Simulation summary

Formula; Space group; Theory; Remark; Total magnetic moment [μB per formula unit]
VNbO4; P21; DFT (PBEsol); another spin order may be lower; 1.99